First-principles data

| Formula | Space group | System | Method | Remark | Magnetic moment [μB/atom] | observed |
|---|---|---|---|---|---|---|
| RbCeTe2 | R-3m | - | r2SCAN+rVV10 | - | 0.00 | - |
| Mg2Hf(CN2)N2 | P-3m1 | - | DFT (r2SCAN) | - | 0.00 | - |
| Fe₂PSe₃ | No. 6 | - | DFT (r2SCAN) | - | 0.00 | - |
| Pt8Al | Cmmm | - | DFT (r2SCAN) | - | 0.00 | - |
| SnMg₆O₈ | No. 225 | - | DFT (r2SCAN) | - | 0.00 | - |
| Rh₅PdCe₂B₂ | No. 139 | - | DFT (r2SCAN) | - | 0.10 | - |
| Y₅Ge₂Te₂ | No. 64 | - | r2SCAN+rVV10 | the magnetic order is undecided | 0.06 | - |
| Rb3LiMn2Br8 | P-3m1 | - | r2SCAN+U+rVV10 | - | 0.00 | - |
| Sc5Fe2Ag | I4/mcm | - | DFT (r2SCAN) | - | 0.17 | - |
| VFe6Pd12 | R-3 | - | DFT (r2SCAN) | - | 1.08 | - |
| Al₅Nb | No. 167 | - | DFT (r2SCAN) | - | 0.00 | - |
| tetragonal GaMn₃ | - | ε_[001] = +1%, uniaxial | optB88-vdW | - | 0.45 | unstrained GaMn3 (tetragonal D0_22, I4/mmm): saturation moment per atom = 0.25 μB (approximate value) |